| formula | symmetry | functional | result |
|---|---|---|---|
| NbVO₂F₆ | No. 8 | r2SCAN+rVV10 | conventional cell volume 246.2 Å³; number of atoms in the cell 20 |
| K₃LiPb₂O₆ | No. 12 | r2SCAN+rVV10 | unit-cell volume 349.2 Å³; number of atoms in the cell 24 |
| SnSiC₂ | No. 115 | SevenNet-0 (machine-learned potential) | cell volume V (4 atoms) 52.84 Å³ |
| TiGeP₂O | No. 9 | r2SCAN | unit cell volume (20 atoms) 410.6 Å³ |